DFT results

Task: estimate the r2SCAN result for the (010) Nb3B3C surface in Cmcm (remark: on the Nb side of (010), with the saddle 0.75 eV below the gas).
Answer: r2SCAN H2O(g) dissociative chemisorption barrier 0.00 eV